Formula & Space group & Functional & Mean atoms-in-molecules (AIM) charge on Gd [e] & Mean atoms-in-molecules (AIM) charge on Lu [e] & Mean atoms-in-molecules (AIM) charge on Hg [e] \\
\hline
GdLuHg₂ & P4/mmm & DFT (r2SCAN) & 1.36 & 1.61 & -1.48 \\